Calculated properties

La₂SeSF₂ (Imm2) by PBEsol => unit cell volume (12 atoms) 239.6 Å³, volume per atom 19.96 Å³
Ho4Zr3O12 (P-1) by r²SCAN+rVV10 => unit-cell volume 246.0 Å³, number of atoms in the cell 19, volume per atom 12.95 Å³
TiV₃O₆ (R3) by PBEsol (remark: doubtful) => cell volume (hexagonal axes) 287.9 Å³, number of atoms in the cell 30, volume per atom 9.597 Å³
Cu₂Al₂Se₃Te (C2) by PET-MAD-S 1.6 (machine-learned potential) => volume of the unit cell 368.0 Å³, number of formula units Z 2, volume per atom 23.00 Å³
ordered W₀.₅Mo₀.₅S₂ (C2/m) by PET-OMAD-S+D3(BJ) (machine-learned potential) => unit cell volume 393.7 Å³, number of atoms in the cell 24
Y₃BBi (Cmmm) by r²SCAN+rVV10 => unit cell volume (Z = 4) 514.2 Å³
Fe2RhSn (F-43m) by PBE => volume of the unit cell (Z = 4) 232.3 Å³
Sc2Co3Ga (R-3m) by PBEsol => unit cell volume (hexagonal axes, 18 atoms) 245.1 Å³
B2 HfRu by PBEsol => conventional cell volume 32.88 Å³, number of formula units Z 1
Na2S2O8 (P-1) by r²SCAN => unit cell volume 153.0 Å³, number of formula units Z 1, volume per atom 12.75 Å³
CuO (P21/c) by r²SCAN+U => volume of the conventional unit cell 317.1 Å³, number of atoms in the cell 32
GaAs by bond-order (force field) => unit cell volume (8 atoms) 181.7 Å³
TaP (I4₁md) by PBEsol => volume of the conventional unit cell 123.7 Å³, number of atoms in the cell 8
Y₂CuZnSb₂O₂ (P4̄m2) by PBEsol => volume of the conventional unit cell 147.9 Å³, number of formula units Z 1, volume per atom 18.49 Å³
NiAu₄ (I4/m) by PBEsol => unit cell volume 157.2 Å³, number of atoms in the cell 10
NbGe₂ (Fddd) by PBE => unit cell volume (24 atoms) 396.1 Å³
Cs₂K₂BeAs₂ (R3̄m) by PET-MAD-S 1.6 (machine-learned potential) => volume of the unit cell (hexagonal axes) 816.9 Å³, number of formula units Z 3, volume per atom 38.90 Å³
Zr₈Rh (I4/mmm) by PET-OMat-S (machine-learned potential) => cell volume 388.6 Å³, number of formula units Z 2, volume per atom 21.59 Å³
Rb₂AuCl (Cmcm) by HSE06 => unit cell volume 608.2 Å³, number of formula units Z 4
FeRu3P4 (C2) by PBEsol => cell volume 206.3 Å³, number of formula units Z 2
Ca₃SnSe₄ (P4/mmm) by HSE06 => unit cell volume (8 atoms) 212.9 Å³, volume per atom 26.61 Å³
MnRu₃Sn₈ (P422) by r²SCAN => unit cell volume (12 atoms) 240.7 Å³
Zn6P3As (R-3m) by PBEsol => cell volume (hexagonal axes, 30 atoms) 548.5 Å³
Zr₂Nb₅ (I4/mmm) by PBEsol => conventional cell volume 263.2 Å³, number of atoms in the cell 14, volume per atom 18.80 Å³
Li2LaYSe4 (P2/m) by WC => unit cell volume (8 atoms) 189.5 Å³
ZrSi2-type HfGe₂ by PET-OMAD-S (machine-learned potential) => volume of the conventional unit cell 209.2 Å³, number of formula units Z 4, volume per atom 17.43 Å³
Ti₂PdZn (I4/mmm) by r²SCAN => unit cell volume (Z = 2) 123.4 Å³
K₃B₆O₁₀Cl (R3m) by r²SCAN => cell volume (hexagonal axes) 778.8 Å³, number of formula units Z 3
Pt (Cmcm) by PBEsol => volume of the unit cell (4 atoms) 60.52 Å³
HfZn₂Si (P4/mmm) by HSE06 => volume of the unit cell (4 atoms) 62.90 Å³, volume per atom 15.73 Å³
Lu₆PS₄ (Cmcm) by HSE06 => unit cell volume (Z = 4) 899.8 Å³
Al₃AsSb₂ (P3m1) by LDA => cell volume V 157.9 Å³, number of atoms in the cell 6